Compound; Space group; Case; Theory; Remark; Result
SrCaNi8Sn4; I422; -; r²SCAN; -; "lightness (L*) 69; CIE a* 2; CIELAB b* 3; CIELAB chroma 3"
AgYTe2(100) deposited on TiO2(100) [P4_2/mnm]; -; -; r2SCAN+rVV10; -; "work of separation W_sep 0.68 J m-2; smallest cross-interface atomic separation 2.19 Å; interface dipole 0.38 eV"
GaAs5Se6Te3; P3m1, trigonal; +1.5% (0001) biaxial strain; HSE06+D3(BJ); -; computed bandgap 0.57 eV
Sr2ZrPbO6; Pm, monoclinic; -; PBEsol; -; V/N 18.8 Å³/atom
CdSnP2(110) deposited on CuGaTe2(110); -; -; r2SCAN+rVV10; -; "ideal work of separation 1.34 J m-2; min. cross-interface atomic distance 2.23 Å; interface dipole 0.13 eV"
a-O75W25; -; interstitial lithium (Li_i); HSE06; "this method failed its lab check; a learned potential made the glass; the carrier often lies away from the defect"; standard deviation of the (+1/0) charge transition level above the VBM across sites 0.16 eV
LiTaMo2O6; R3, rhombohedral; -; r2SCAN+U shifted to the HSE06 gap; -; "ordinary refractive index at 589 nm 2.40; index of refraction for c-polarized light (589 nm) 2.36"
Ca2RuIrO6; C2/m, monoclinic; -; r²SCAN; -; "elastic constant C44 62.1 GPa; elastic constant C55 73.7 GPa; elastic constant C66 93.4 GPa; elastic constant C15 0.6 GPa; elastic constant C25 1.4 GPa; elastic constant C35 -9.6 GPa"
Ba11(CN2)2N6; P4_2/mnm, tetragonal; -; HSE06; -; computed bandgap 1.19 eV
Zr2Fe; C2/m; -; r²SCAN; -; "Drude plasma frequency 2.24 eV; root mean square (RMS) electron velocity on the Fermi surface 2.28 ×10⁵ m/s; electrical resistivity times electron MFP 24.2 ×10⁻¹⁶ Ω m²; lowest plasma frequency ωp 1.65 eV; largest principal value of ωp 2.86 eV; ρ × λ (best axis) 15.1 ×10⁻¹⁶ Ω m²"
LaRuNiAs2 (1 0 0) surface; P4/nmm, tetragonal; film thickness 8.5 Å; HSE06; -; computed bandgap 0.00 eV
Mg2CoCr3S8; R-3m; at 300 K; r²SCAN; -; "a-axis phonon thermal conductivity κph 20 W/(m·K); κL along b 20 W/(m·K); lattice part of the thermal conductivity along c 21 W/(m·K)"
Ba6Sn2OS; Fm-3m, cubic; -; HSE06; -; computed Eg (with SOC) 0.00 eV
Zn2Ga2S5; P-3m1, trigonal; -; HSE06+D3; -; softest optical mode frequency at q = 0 (negative if unstable) -71.24 cm⁻¹
InGa6P7; R3; -; PBEsol; -; directionally averaged hole effective mass (harmonic mean) 0.198 m₀
Mg2Rh3Al; Cmmm, orthorhombic; -; r²SCAN; -; "Rh 4d partial density of states at the Fermi level per eV per Rh atom 0.43; Al 3p partial density of states at the Fermi level per eV per Al atom 0.29"
Sn2PbGeSe8; P2/m, monoclinic; +4.5% [100]/[010] shear strain; HSE06; -; computed bandgap 0.00 eV
Zr6Co23; Fm-3m, cubic; -; r²SCAN; -; "pressure derivative of the highest mode frequency 3.8 cm-1/GPa; −∂ln ν/∂ln V for the topmost phonon mode 2.07; lowest mode Grüneisen constant from 50 cm-1 upwards 0.97; bulk modulus B 173 GPa"
PdCu3Al4; P4/mmm, tetragonal; -; r²SCAN; -; "bare Drude plasma energy 5.77 eV; smallest eigenvalue of the unscreened plasma frequency tensor 4.08 eV; lowest plasmon energy ħω_pl 16.66 eV; LSPR quality factor −ε′/ε″ (λ = 633 nm) 0.40; solar energy absorption of an opaque layer 30 %; luminous transmittance T_lum for a 10 nm thin film 15 %"
La2PdRhO6; C2/m, monoclinic; -; r²SCAN; -; "Rh 4d orbital occupancy per atom 7.0; mean energy of the filled rhodium 4d states measured from the valence band edge -3.06 eV; O 2p orbital occupancy per atom 4.8; mean energy of the filled oxygen 2p states measured from the valence band edge -3.23 eV"
Mg2MnBr6; P-31m, trigonal; -; r2SCAN + SOC; -; "magnetocrystalline anisotropy constant -0.015 MJ/m³; magnetic anisotropy energy (MAE) -0.022 meV per magnetic atom"
SrPbHg6Ti8O24; R3, rhombohedral; -; r²SCAN; -; ΔEf -2.32 eV/atom
Na2SrCdF6; P2_1/c, monoclinic; -; r²SCAN; -; "energy above the ground-state hull 79 meV atom⁻¹; cohesive energy (E_coh) 4.15 eV/atom; density 3.97 g/cm3"
MoNiP; P-62m, hexagonal; neutral phosphorus vacancy (V_P), 2d site at (1/3, 2/3, 0.5), P-rich limit; r²SCAN; -; "defect formation energy without geometry optimisation 3.16 eV; net moment change 0.0 μB"